First-principles data

[PBEsol] KLiNb₂O₆ (R32, no. 155): unit cell volume (hexagonal axes) = 357.1 Å³, number of formula units Z = 3
[PET-MAD-S 1.6+D3(BJ) (machine-learned potential)] W₂SSe₃ (P3m1, no. 156): unit cell volume (6 atoms) = 120.0 Å³
[r2SCAN] Mo₃Be₄B₄ (I4/mmm, no. 139): unit cell volume = 195.1 Å³, number of atoms in the cell = 22
[PBE] TaNbO₅ (I4mm, no. 107): unit cell volume (Z = 2) = 267.2 Å³
[PBEsol] Sr3Cu2Zn2As4 (P-3m1): unit cell volume (11 atoms) = 240.2 Å³
[PBE] CrSe2O6 (P21/c): unit cell volume (18 atoms) = 271.2 Å³
[r2SCAN0] L12 CrPt₃: unit cell volume (Z = 1) = 59.36 Å³
[r2SCAN] KNa₂Au₃P₂ (R3̄m, no. 166): unit cell volume (hexagonal axes, Z = 3) = 558.9 Å³
[PET-OMat-S (machine-learned potential)] Nb₃VNi₈ (Immm, no. 71): unit cell volume = 309.6 Å³, number of formula units Z = 2
[r2SCAN] SrCaGe (F-43m): unit cell volume (Z = 4) = 407.4 Å³
[PBEsol+D3(BJ)] NaRb2TeF (P4/mmm): unit cell volume (Z = 1) = 137.6 Å³
[PBE] rhombohedral elemental bismuth (R3̄m, no. 166): unit cell volume (hexagonal axes, 6 atoms) = 221.1 Å³
[PBE] La₂Fe₃C₆ (Cmmm, no. 65): unit cell volume (Z = 2) = 238.0 Å³
[PBEsol] Au₂B₂STe₂Se (C2, no. 5): unit cell volume = 318.6 Å³, number of formula units Z = 2
[HSEsol] Mg3Ti2O7 (C2/m): unit cell volume (24 atoms) = 245.8 Å³
[LDA] LiAl₂ (Fm3̄m, no. 225): unit cell volume (Z = 4) = 202.3 Å³
[r2SCAN] TiIrZnAl (F4̄3m, no. 216): unit cell volume (Z = 4) = 229.0 Å³, volume per atom = 14.31 Å³
[PET-OMat-S (machine-learned potential)] Ta₅NbW₆ (Cm, no. 8): unit cell volume (24 atoms) = 410.3 Å³
[LDA] Zr3InB (Pm-3m): unit cell volume (Z = 1) = 96.28 Å³
[r2SCAN] CsTlZn2Sb2 (P-3m1): unit cell volume (6 atoms) = 197.5 Å³, volume per atom = 32.92 Å³
[PBE] ZrHfO₄ (P4/mmm, no. 123): unit cell volume = 66.59 Å³, number of formula units Z = 1, volume per atom = 11.10 Å³
[MEAM (force field)] fcc elemental lithium: unit cell volume = 85.02 Å³, number of atoms in the cell = 4
[r2SCAN+rVV10] V₃Sb₂ (R3̄m, no. 166): unit cell volume (hexagonal axes, 30 atoms) = 529.5 Å³
[PET-MAD-S 1.6 (machine-learned potential)] rock-salt AgF (Fm-3m): unit cell volume = 119.4 Å³, number of formula units Z = 4
[r2SCAN] VPt₆Pd (P4/mmm, no. 123): unit cell volume (8 atoms) = 119.0 Å³, volume per atom = 14.87 Å³
[r2SCAN] La₂PdSiO₆ (Pnma, no. 62): unit cell volume = 574.0 Å³, number of formula units Z = 4
[HSE06] Sr₃Bi₂O₈ (R3̄m, no. 166): unit cell volume (hexagonal axes) = 663.6 Å³, number of atoms in the cell = 39
[r2SCAN] Ca₂SO (Pmma, no. 51): unit cell volume (8 atoms) = 147.6 Å³, volume per atom = 18.44 Å³
[rev-vdW-DF2] HgZnSe₂ (P3̄m1, no. 164): unit cell volume = 209.3 Å³, number of atoms in the cell = 8, volume per atom = 26.17 Å³
[r2SCAN+rVV10] Rb₂AgCaCl₆ (P4/mmm, no. 123): unit cell volume = 281.6 Å³, number of formula units Z = 1, volume per atom = 28.16 Å³
[r2SCAN] Gd₂Th₃O₉ (P3̄m1, no. 164): unit cell volume = 203.0 Å³, number of atoms in the cell = 14
[r2SCAN+rVV10] Na₄ScPa₃Te₈ (R3̄m, no. 166): unit cell volume (hexagonal axes) = 1474 Å³, number of atoms in the cell = 48